Calculated properties

Crystal; Space group; Functional; Result
Y4SiBiSe2; No. 10; r2SCAN+rVV10; "Y 4d contribution to N(EF) in states per eV per Y atom 0.40; Si 3p contribution to N(EF) in states per eV per Si atom 0.092; Bi 6s contribution to N(EF) in states per eV per Bi atom 0.002; Bi 6p contribution to N(EF) in states per eV per Bi atom 0.091; Se 4p contribution to N(EF) in states per eV per Se atom 0.052"
HfZrAs; No. 189; r2SCAN; "Hf 5d contribution to N(EF) in states per eV per Hf atom 0.69; Zr 4d contribution to N(EF) in states per eV per Zr atom 0.51; As 4s contribution to N(EF) in states per eV per As atom 0.010; As 4p contribution to N(EF) in states per eV per As atom 0.087"